Computed values

| Formula | Method | Surface formation energy [J m⁻²] |
|---|---|---|
| (100) L10 TiGa surface | r²SCAN+rVV10 | 2.16 |